Computed values

Q: What does r²SCAN+U give for Zn3Ni4Sb2O12 in C2/c, No. 15?
A: The formation energy per atom is -1.6 eV atom⁻¹.

Q: What does DFT (r2SCAN) give for the yttrium gallium oxide Y4Ga2O9 in P21/c, No. 14?
A: The formation energy per atom is -3.3 eV atom⁻¹.

Task: estimate the DFT (r2SCAN) result for intermetallic MnCo3 in I4/mmm, No. 139.
Answer: formation energy per atom -0.1 eV atom⁻¹

Q: What does DFT (r2SCAN) give for intermetallic CaLaCo in Cmcm, No. 63?
A: The formation energy per atom is 0.0 eV atom⁻¹.

Q: What does DFT (PBEsol) give for intermetallic VPdAu in Pmmn, No. 59 (2 + 2 superlattice)?
A: The formation energy per atom is -0.2 eV atom⁻¹.

Q: What does DFT (r2SCAN) give for the zinc cobalt fluoride ZnCoF6 in R-3, No. 148?
A: The formation energy per atom is -2.1 eV atom⁻¹.

Task: estimate the hybrid DFT (HSE06) result for Pt2CuAl in Pmmm (remark: doubtful: it includes the strain energy of another functional's geometry).
Answer: formation energy per atom -0.8 eV atom⁻¹

Task: estimate the DFT (r2SCAN) result for Li2SiO3 in Cmc21, No. 36.
Answer: formation energy per atom -2.7 eV atom⁻¹
When it is measured, the formation enthalpy is -1648.1 kJ/mol (298 K).